First-principles data

With DFT (r2SCAN), we obtain for DyMoC2 (space group Pnma, no. 62) an elastic constant C11 of 364 GPa, an elastic constant C12 of 142 GPa, an elastic constant C13 of 140 GPa, an elastic constant C22 of 301 GPa, an elastic constant C23 of 152 GPa and an elastic constant C33 of 359 GPa.

With r2SCAN+rVV10, we obtain for C4N5S3 (space group P-1, no. 2) an elastic constant C11 of 21.2 GPa, an elastic constant C12 of 12.3 GPa, an elastic constant C13 of 13.7 GPa, an elastic constant C22 of 48.6 GPa, an elastic constant C23 of 3.5 GPa and an elastic constant C33 of 32.6 GPa.

Calculations on Y2Cu2O2TeSe (space group P4mm, no. 99) with DFT (r2SCAN) yield an elastic constant C11 of 181 GPa, an elastic constant C12 of 46.9 GPa, an elastic constant C13 of 55.9 GPa, an elastic constant C33 of 113 GPa, an elastic constant C44 of 22.3 GPa and an elastic constant C66 of 44.0 GPa.

With r2SCAN+rVV10, we obtain for C6H10CuN8O6 (space group P-1, no. 2) an elastic constant C44 of 15.4 GPa, an elastic constant C55 of 15.9 GPa, an elastic constant C66 of 19.7 GPa, an elastic constant C14 of 0.5 GPa, an elastic constant C15 of 10.1 GPa and an elastic constant C16 of 16.2 GPa.

Calculations on Sr2NbN3 (space group Cmc21) with DFT (r2SCAN) yield an elastic constant C11 of 138 GPa, an elastic constant C12 of 83.2 GPa, an elastic constant C13 of 62.1 GPa, an elastic constant C22 of 145 GPa, an elastic constant C23 of 73.0 GPa and an elastic constant C33 of 101 GPa.

With r2SCAN+U, we obtain for Sr2MnNbO6 (space group I4/m) an elastic constant C16 of 7.5 GPa.

Calculations on VFe2 (space group I4/mmm, no. 139) with DFT (r2SCAN) yield an elastic constant C11 of 272 GPa, an elastic constant C12 of 113 GPa, an elastic constant C13 of 94.4 GPa, an elastic constant C33 of 274 GPa, an elastic constant C44 of 98.9 GPa and an elastic constant C66 of 114 GPa.

Calculations on NiIr2Ga3 (space group P4/mmm, no. 123) with DFT (r2SCAN) yield an elastic constant C11 of 328 GPa, an elastic constant C12 of 146 GPa, an elastic constant C13 of 195 GPa, an elastic constant C33 of 243 GPa, an elastic constant C44 of 84.5 GPa and an elastic constant C66 of 78.9 GPa.

With r2SCAN+rVV10, we obtain for ordered PtTe0.5Se1.5 (space group C2/m, no. 12) an elastic constant C46 of -17.1 GPa.

Calculations on Hf3Ti3CoTe2 (space group P-62m, no. 189) with DFT (r2SCAN) yield an elastic constant C11 of 221 GPa, an elastic constant C12 of 104 GPa, an elastic constant C13 of 74.1 GPa, an elastic constant C33 of 208 GPa and an elastic constant C44 of 70.9 GPa.

Calculations on ordered ZnTe0.2Se0.8 (space group I-4m2, no. 119) with DFT (r2SCAN) yield an elastic constant C11 of 108 GPa, an elastic constant C12 of 28.3 GPa, an elastic constant C13 of 49.6 GPa, an elastic constant C33 of 84.5 GPa, an elastic constant C44 of 39.0 GPa and an elastic constant C66 of 18.5 GPa.

Calculations on Ba6AsSe3S2 (space group C2/m) with r2SCAN+rVV10 yield an elastic constant C44 of 22.7 GPa, an elastic constant C55 of 23.0 GPa, an elastic constant C66 of 24.1 GPa, an elastic constant C15 of -8.4 GPa, an elastic constant C25 of 10.8 GPa and an elastic constant C35 of -0.5 GPa.

With r2SCAN+rVV10, we obtain for C6H16Cl4N2Pb (space group P21/c, no. 14) an elastic constant C46 of -1.6 GPa.

Calculations on ScIrZn (space group Cmcm) with DFT (r2SCAN) yield an elastic constant C44 of 55.3 GPa, an elastic constant C55 of 75.3 GPa and an elastic constant C66 of 53.5 GPa.

Calculations on TbScGe (space group I4/mmm, no. 139) with DFT (r2SCAN) yield an elastic constant C11 of 131 GPa, an elastic constant C12 of 48.0 GPa, an elastic constant C13 of 38.4 GPa, an elastic constant C33 of 179 GPa, an elastic constant C44 of 48.2 GPa and an elastic constant C66 of 67.7 GPa.

With r2SCAN+rVV10, we obtain for C14H14CoN2O8 (space group P-1) an elastic constant C24 of -4.6 GPa, an elastic constant C25 of 1.3 GPa, an elastic constant C26 of -5.7 GPa, an elastic constant C34 of -29.2 GPa, an elastic constant C35 of 18.5 GPa and an elastic constant C36 of -4.6 GPa.